According to r2SCAN meta-GGA, AuMg2P3Sr2 (space group P63/mmc) has a ρ of 4.59 g/cc, a decomposition energy (negative if stable) of 2 meV per atom and an atomization energy per atom of 3.69 eV atom⁻¹.
According to r2SCAN+D4, Cd(OH)F·2H2O (space group Cm) has a ρ of 3.29 g/cc and a decomposition energy (negative if stable) of 53 meV per atom.
At the r2SCAN+U level, CsF6Fe3O6Se2 (space group P-3m1) shows a ρ of 4.03 g/cc.
At the r2SCAN+U level, BaSrCo2O5 (space group P4/mbm) shows a ρ of 5.75 g/cc.
According to r2SCAN+rVV10, AgAlTe2 (silver aluminium telluride) (space group I-42d) has a ρ of 5.35 g/cc, a decomposition energy (negative if stable) of -32 meV per atom and an atomization energy per atom of 3.38 eV atom⁻¹.
According to r2SCAN meta-GGA, Ge2Ho2In (space group P4/mbm) has a ρ of 8.82 g/cc, a decomposition energy (negative if stable) of 5 meV per atom and a density of states at the Fermi level of 0.47 per eV per atom.
At the r2SCAN meta-GGA level, Cu2InLa (space group Fm-3m) shows a ρ of 7.86 g/cc, a decomposition energy (negative if stable) of 66 meV per atom, an atomization energy per atom of 3.82 eV atom⁻¹ and a density of states at the Fermi level of 0.35 per eV per atom.
At the DFT (PBEsol) level, Mo2NaO4 (space group Pm) shows a ρ of 5.57 g/cc and a density of states at the Fermi level of 0.08 per eV per atom.
At the r2SCAN meta-GGA level, GdCr2GaGe (space group I4mm) shows a ρ of 7.20 g/cc, a decomposition energy (negative if stable) of 58 meV per atom, an atomization energy per atom of 3.96 eV atom⁻¹ and a density of states at the Fermi level of 0.38 per eV per atom.
According to r2SCAN meta-GGA, NaOsO3 (space group Fd-3m) has a ρ of 6.63 g/cc and an atomization energy per atom of 4.92 eV atom⁻¹.
According to r2SCAN meta-GGA, thortveitite-type Cd2As2O7 (space group C2/m) has a ρ of 5.33 g/cc and a decomposition energy (negative if stable) of 5 meV per atom.
At the r2SCAN meta-GGA level, Al4Ga (space group Cmcm) shows a ρ of 3.63 g/cc, an atomization energy per atom of 3.42 eV atom⁻¹ and a density of states at the Fermi level of 0.353 per eV per atom.
At the HSE06+D3 level, MoSe2 (molybdenum diselenide) (space group C2/m) shows a ρ of 7.34 g/cc and a decomposition energy (negative if stable) of 142 meV per atom. Experimentally, MoSe2 (2H, P63/mmc) has a density of 6.9 g/cm³.
At the r2SCAN meta-GGA level, Ca5Sb6Ti2 (space group Pbam) shows a ρ of 4.33 g/cc, a decomposition energy (negative if stable) of 55 meV per atom and an atomization energy per atom of 3.63 eV atom⁻¹.
At the r2SCAN meta-GGA level, BeF4In2 (space group Pnma) shows a ρ of 4.21 g/cc and an atomization energy per atom of 4.28 eV atom⁻¹.
According to r2SCAN meta-GGA, Hf2V3Zn (space group P63/mmc) has a ρ of 9.64 g/cc, a decomposition energy (negative if stable) of 25 meV per atom, an atomization energy per atom of 4.78 eV atom⁻¹ and a density of states at the Fermi level of 0.85 per eV per atom.
At the r2SCAN+rVV10 level, Cs2MgPo4Sn (space group I-42m) shows a ρ of 6.32 g/cc, a decomposition energy (negative if stable) of -1 meV per atom and an atomization energy per atom of 2.84 eV atom⁻¹.
According to r2SCAN+U, NaFeO2 (sodium ferrite) (space group P63mc) has a ρ of 4.31 g/cc and a decomposition energy (negative if stable) of 17 meV per atom. As measured, NaFeO2 (phase not stated) has a density of 4.05 g/cm³.
According to r2SCAN meta-GGA, MnO5V4 (space group C2/m) has a ρ of 5.67 g/cc, a decomposition energy (negative if stable) of 87 meV per atom and an atomization energy per atom of 5.77 eV atom⁻¹.
According to r2SCAN+rVV10, CsPaTe3 (space group I4/mcm) has a ρ of 6.01 g/cc and an atomization energy per atom of 4.17 eV atom⁻¹.
According to r2SCAN meta-GGA, Li3VO4 (lithium orthovanadate) (space group Pmn21) has a ρ of 2.69 g/cc, a decomposition energy (negative if stable) of -154 meV per atom and an atomization energy per atom of 5.15 eV atom⁻¹.
At the r2SCAN meta-GGA level, RbBiF6 (rubidium hexafluorobismuthate) (space group P42/m) shows a ρ of 4.50 g/cc, a decomposition energy (negative if stable) of 14 meV per atom and an atomization energy per atom of 3.42 eV atom⁻¹.
At the r2SCAN+rVV10 level, BeF6Ge2 (space group C2) shows a ρ of 3.46 g/cc, a decomposition energy (negative if stable) of 49 meV per atom and an atomization energy per atom of 4.53 eV atom⁻¹.
At the r2SCAN meta-GGA level, LiPbRhZr (space group P4mm) shows a ρ of 9.09 g/cc, a decomposition energy (negative if stable) of 163 meV per atom, an atomization energy per atom of 4.33 eV atom⁻¹ and a density of states at the Fermi level of 0.34 per eV per atom.